Hf5Ni3 [P4/mmm] was studied in PET-OMat-S (machine-learned potential), where its second-order elastic constant C44 equals 50.44 GPa, its Poisson's ratio (Hill) equals 0.349, its longitudinal sound speed in the polycrystalline material equals 3.850 km s⁻¹, its transverse wave speed c_T in a polycrystalline solid equals 1.855 km s⁻¹ and its elastic-constant Debye temperature T_D equals 239.0 K.
AlAgNb4C2 [P-6m2, #187] was studied in PET-OMat-S (machine-learned potential), where its second-order elastic constant C44 equals 67.79 GPa, its Poisson's ratio (Hill) equals 0.289, its longitudinal sound speed in the polycrystalline material equals 5.901 km s⁻¹, its transverse wave speed c_T in a polycrystalline solid equals 3.214 km s⁻¹ and its elastic-constant Debye temperature T_D equals 431.3 K.
Ga5N4P [I-4m2, #119] was studied in MACE-MPA-0 (machine-learned potential), where its second-order elastic constant C44 equals 72.40 GPa, its Poisson's ratio (Hill) equals 0.271, its Vickers hardness H_V from an empirical formula equals 9.093 GPa, its longitudinal sound speed in the polycrystalline material equals 5.920 km s⁻¹, its transverse wave speed c_T in a polycrystalline solid equals 3.320 km s⁻¹ and its elastic-constant Debye temperature T_D equals 465.0 K.
Within SevenNet-0 (machine-learned potential), CaLaBiZrO6 [R3] is found to have a second-order elastic constant C44 of 37.96 GPa, a Poisson's ratio (Hill) of 0.289, a longitudinal sound speed in the polycrystalline material of 4.672 km s⁻¹, a transverse wave speed c_T in a polycrystalline solid of 2.545 km s⁻¹ and an elastic-constant Debye temperature T_D of 338.8 K.